PBEsol+DMFT gives WMo<sub>2</sub>NbC<sub>4</sub> in Imm2, no. 44 an electronic specific heat coefficient of 8.136 mJ/(mol K²).
PBEsol+DMFT predicts that Pd<sub>4</sub>Cd<sub>3</sub> in R-3, no. 148 (at the lattice parameters of Pd<sub>4</sub>In<sub>3</sub>) has an electronic specific heat coefficient of 6.839 mJ/(mol K²).
PBEsol+DMFT predicts that PtRhAl<sub>2</sub> in I4/mmm, no. 139 has an electronic specific heat coefficient of 2.428 mJ/(mol K²).
PBEsol+DMFT gives TaCoSe<sub>2</sub> in P2<sub>1</sub>/c, no. 14 (6 GPa) an electronic specific heat coefficient of 8.716 mJ/(mol K²).
DFT-r2SCAN gives BaRhIn<sub>4</sub> in Cmcm, no. 63 a distance to the convex hull of 50 meV atom⁻¹, a cohesive energy (E<sub>coh</sub>) of 3.35 eV per atom, a density of states at the Fermi energy of 0.46 per eV per atom, a bare electronic specific heat coefficient γ of 6.54 mJ/(mol K²) and a crystallographic density D<sub>x</sub> of 7.52 g/cm³.
r²SCAN+rVV10 predicts that C8H16Au2N8Zn in C2/m has a phonon entropy S<sub>ph</sub>(50 K) of 88 J/(mol K), a phonon entropy S<sub>ph</sub>(100 K) of 192 J/(mol K), a phonon entropy S<sub>ph</sub>(200 K) of 368 J/(mol K), a phonon entropy S<sub>ph</sub>(298 K) of 508 J/(mol K), a phonon entropy S<sub>ph</sub>(600 K) of 836 J/(mol K) and a phonon entropy S<sub>ph</sub>(1000 K) of 1152 J/(mol K).
DFT-r2SCAN gives Y<sub>2</sub>Ir<sub>9</sub>B<sub>6</sub> in P6/mmm, no. 191 a distance to the convex hull of 0.0 meV atom⁻¹, a cohesive energy (E<sub>coh</sub>) of 7.10 eV per atom, a density of states at the Fermi energy of 0.21 per eV per atom, a bare electronic specific heat coefficient γ of 8.3 mJ/(mol K²), a crystallographic density D<sub>x</sub> of 13.98 g/cm³ and a formation energy with SOC of -0.636 eV per atom.
DFT-r2SCAN predicts that zirconium digermanide (ZrGe2) in Fddd, no. 70 has a distance to the convex hull of 90 meV atom⁻¹, a cohesive energy (E<sub>coh</sub>) of 5.02 eV per atom, a density of states at the Fermi energy of 0.33 per eV per atom, a bare electronic specific heat coefficient γ of 2.31 mJ/(mol K²) and a crystallographic density D<sub>x</sub> of 7.24 g/cm³.
DFT-r2SCAN predicts that ScMnFeSi<sub>2</sub> in I-4m2, no. 119 has a distance to the convex hull of 3 meV atom⁻¹, a cohesive energy (E<sub>coh</sub>) of 4.82 eV per atom, a density of states at the Fermi energy of 0.41 per eV per atom, a bare electronic specific heat coefficient γ of 4.80 mJ/(mol K²) and a crystallographic density D<sub>x</sub> of 4.91 g/cm³.
DFT-r2SCAN gives NaLi2In6 in Immm a distance to the convex hull of 19 meV atom⁻¹, a cohesive energy (E<sub>coh</sub>) of 2.32 eV per atom, a density of states at the Fermi energy of 0.25 per eV per atom, a bare electronic specific heat coefficient γ of 5.22 mJ/(mol K²) and a crystallographic density D<sub>x</sub> of 5.58 g/cm³.
r²SCAN+rVV10 predicts that Y5AlBi2 in Pnma has a distance to the convex hull of 1 meV atom⁻¹, a cohesive energy (E<sub>coh</sub>) of 4.55 eV per atom, a density of states at the Fermi energy of 0.47 per eV per atom, a bare electronic specific heat coefficient γ of 8.96 mJ/(mol K²), a crystallographic density D<sub>x</sub> of 6.44 g/cm³ and a formation energy with SOC of -0.710 eV per atom.
r²SCAN+U gives Fe2TiO4 in C2/c a phonon entropy S<sub>ph</sub>(50 K) of 7.7 J/(mol K), a phonon entropy S<sub>ph</sub>(100 K) of 32.2 J/(mol K), a phonon entropy S<sub>ph</sub>(200 K) of 88.2 J/(mol K), a phonon entropy S<sub>ph</sub>(298 K) of 137.9 J/(mol K), a phonon entropy S<sub>ph</sub>(600 K) of 244.3 J/(mol K) and a phonon entropy S<sub>ph</sub>(1000 K) of 329.7 J/(mol K). As measured, Fe2TiO4 (ulvöspinel, Fd-3m) has a standard entropy of 40.36 cal/(mol K) (298.15 K).
r²SCAN+rVV10 predicts that amorphous Zr71Ti14Al9Hf6 oxide (remark: a learned potential made the glass) has a vibrational contribution to the entropy at 300 K of 2.16 k_B per atom and a ZPE of 71.0 meV atom⁻¹.
DFT-r2SCAN predicts that ZrFe5Ga7 in Imm2 has a distance to the convex hull of 20 meV atom⁻¹, a cohesive energy (E<sub>coh</sub>) of 4.00 eV per atom, a density of states at the Fermi energy of 0.44 per eV per atom, a bare electronic specific heat coefficient γ of 13.5 mJ/(mol K²) and a crystallographic density D<sub>x</sub> of 7.75 g/cm³.
DFT-r2SCAN gives ScAuIn in P-62m, no. 189 a distance to the convex hull of 5 meV atom⁻¹, a cohesive energy (E<sub>coh</sub>) of 4.03 eV per atom, a density of states at the Fermi energy of 0.22 per eV per atom, a bare electronic specific heat coefficient γ of 1.56 mJ/(mol K²), a crystallographic density D<sub>x</sub> of 9.68 g/cm³ and a formation energy with SOC of -0.770 eV per atom.
r²SCAN+U gives ZrVO<sub>4</sub> in P2/c, no. 13 a phonon entropy S<sub>ph</sub>(50 K) of 2.4 J/(mol K), a phonon entropy S<sub>ph</sub>(100 K) of 16.2 J/(mol K), a phonon entropy S<sub>ph</sub>(200 K) of 56.4 J/(mol K), a phonon entropy S<sub>ph</sub>(298 K) of 94.8 J/(mol K), a phonon entropy S<sub>ph</sub>(600 K) of 182.4 J/(mol K) and a phonon entropy S<sub>ph</sub>(1000 K) of 255.0 J/(mol K).
r²SCAN+rVV10 gives InSnTe<sub>3</sub> in C2/m, no. 12 a distance to the convex hull of 74 meV atom⁻¹, a cohesive energy (E<sub>coh</sub>) of 2.98 eV per atom, a density of states at the Fermi energy of 0.27 per eV per atom, a bare electronic specific heat coefficient γ of 3.20 mJ/(mol K²), a crystallographic density D<sub>x</sub> of 6.29 g/cm³ and a formation energy with SOC of -0.253 eV per atom.
DFT-r2SCAN gives ScPd3Al2 in P4/mmm a distance to the convex hull of 50 meV atom⁻¹, a cohesive energy (E<sub>coh</sub>) of 4.82 eV per atom, a density of states at the Fermi energy of 0.42 per eV per atom, a bare electronic specific heat coefficient γ of 5.94 mJ/(mol K²) and a crystallographic density D<sub>x</sub> of 7.54 g/cm³.
DFT-r2SCAN predicts that RhAuAl<sub>2</sub> in Cm, no. 8 has a distance to the convex hull of 91 meV atom⁻¹, a cohesive energy (E<sub>coh</sub>) of 4.71 eV per atom, a density of states at the Fermi energy of 0.30 per eV per atom, a bare electronic specific heat coefficient γ of 2.84 mJ/(mol K²), a crystallographic density D<sub>x</sub> of 9.95 g/cm³ and a formation energy with SOC of -0.713 eV per atom.
DFT-r2SCAN gives lithium ruthenate (Li2RuO3) in C2/m, no. 12 a distance to the convex hull of 0.0 meV atom⁻¹, a cohesive energy (E<sub>coh</sub>) of 4.71 eV per atom, a density of states at the Fermi energy of 0.02 per eV per atom, a bare electronic specific heat coefficient γ of 0.36 mJ/(mol K²) and a crystallographic density D<sub>x</sub> of 5.18 g/cm³.
PBEsol+DMFT predicts that Rh<sub>2</sub>CdLi<sub>3</sub> in Cmmm, no. 65 has an electronic specific heat coefficient of 8.946 mJ/(mol K²).
DFT-r2SCAN predicts that CSi<sub>11</sub> in Pmm2, no. 25 has a lowest Γ-point phonon frequency excluding acoustic modes (imaginary reported as negative) of 116.7 cm-1, a directionally averaged linear coefficient of thermal expansion (CTE) at 300 K of 2.994 ppm/K, a macroscopic Grüneisen parameter at 300 K of 0.540, a C<sub>p</sub> at 300 K of 229.9 J/(mol K) and an entropy at 298.15 K of 212.2 J/(mol K).
PBEsol+DMFT predicts that TaRuIrAl in Pmmm, no. 47 has an electronic specific heat coefficient of 4.432 mJ/(mol K²).
DFT-r2SCAN predicts that Nb2VW8 in C2/m has a distance to the convex hull of 17 meV atom⁻¹, a cohesive energy (E<sub>coh</sub>) of 7.44 eV per atom, a density of states at the Fermi energy of 0.39 per eV per atom, a bare electronic specific heat coefficient γ of 10.1 mJ/(mol K²), a crystallographic density D<sub>x</sub> of 16.15 g/cm³ and a formation energy with SOC of -0.045 eV per atom.